Compound	Symmetry	Method	Result
LaAl₂Si₂	#164	rMS-RPBEl	volume of the unit cell (Z = 1) 109.3 Å³; volume per atom 21.87 Å³
Sc₆InYN₈	#160	PBEsol	unit-cell volume (hexagonal axes, 48 atoms) 561.8 Å³
K₂PdH₄	#139	r²SCAN	unit-cell volume 259.0 Å³; number of atoms in the cell 14
Ta3Mo4	R3m	r²SCAN	cell volume (hexagonal axes, Z = 3) 346.7 Å³; volume per atom 16.51 Å³
GdFeO3-type barium zirconium sulfide	-	optB88-vdW	unit-cell volume (Z = 4) 501.2 Å³; volume per atom 25.06 Å³
skutterudite cobalt triarsenide	-	PBEsol	unit cell volume 541.8 Å³; number of formula units Z 8; volume per atom 16.93 Å³
Cd₃Be₂Te₅	#44	PET-OMat-S (machine-learned potential)	unit cell volume (20 atoms) 604.3 Å³
ordered Sn₀.₁₂₅Ge₀.₇₅Si₀.₁₂₅	#6	GFN1-xTB (tight binding)	cell volume V (8 atoms) 198.9 Å³; volume per atom 24.86 Å³
ferroelectric tin thiohypodiphosphate	-	PBEsol	unit cell volume (Z = 2) 444.2 Å³
Cs₂VOF₅	#107	PBEsol	cell volume V 356.8 Å³; number of atoms in the cell 18
V13Ni3	P4/mmm	MACE-MPA-0 (machine-learned potential)	conventional cell volume 206.5 Å³; number of formula units Z 1
InGa₃Al₂P₆	#156	WC	volume of the conventional unit cell 257.8 Å³; number of formula units Z 1
ScRhPtIn	#119	MACE-MPA-0 (machine-learned potential)	cell volume V (8 atoms) 138.0 Å³
ordered LaGa₀.₅Al₀.₅O₃	#12	PBE	volume of the conventional unit cell 235.1 Å³; number of atoms in the cell 20
Mn2Fe3Ni5	P4/mmm	PBEsol	unit cell volume (10 atoms) 106.5 Å³
TiZnSb2	I-42d	r2SCANh	cell volume (16 atoms) 472.8 Å³
Li₅N	#166	r²SCAN	unit cell volume (hexagonal axes) 290.9 Å³; number of atoms in the cell 18
Y2ScInN4	Pmmm	PET-MAD-S 1.6 (machine-learned potential)	volume of the conventional unit cell 107.4 Å³; number of formula units Z 1
LaRhIrGe2	I-4m2	r²SCAN	unit cell volume 187.1 Å³; number of atoms in the cell 10
Sc₄P₂Se₃	#12	SevenNet-0 (machine-learned potential)	conventional cell volume 412.4 Å³; number of atoms in the cell 18; volume per atom 22.91 Å³
Cu(OH)F	Pc	r2SCAN+rVV10	cell volume (8 atoms) 70.80 Å³; volume per atom 8.850 Å³
fluorite-type strontium chloride	#225	PBEsol	unit-cell volume (12 atoms) 329.7 Å³
ordered Cd₀.₅Zn₀.₅Te	#115	PBE	unit cell volume (4 atoms) 131.2 Å³; volume per atom 32.79 Å³
TaNb₃O₁₀	#6	PBEsol	volume of the conventional unit cell 241.7 Å³; number of formula units Z 1
2H-LiNbSe2	P63/mmc	r2SCAN+rVV10	cell volume V (8 atoms) 143.8 Å³
Mg₂Cr₃MoTe₈	#166	r2SCAN+rVV10	cell volume V (hexagonal axes, Z = 3) 1181 Å³; volume per atom 28.13 Å³
Pt₂NiAl	#123	r²SCAN	conventional cell volume (4 atoms) 54.08 Å³
Cd2Hg2Te3S	P1	PET-OMAD-S (machine-learned potential)	unit cell volume (8 atoms) 254.8 Å³; volume per atom 31.85 Å³
Ta2NbCN2	Amm2	PBE	cell volume 141.2 Å³; number of atoms in the cell 12
Fe₇Al₂	#164	PBEsol	unit-cell volume (Z = 1) 102.0 Å³
Li₂TiO₂F	#164	r²SCAN	unit cell volume (6 atoms) 52.62 Å³
C14H4S12	P-1	rVV10	unit cell volume 454.7 Å³; number of atoms in the cell 30; volume per atom 15.16 Å³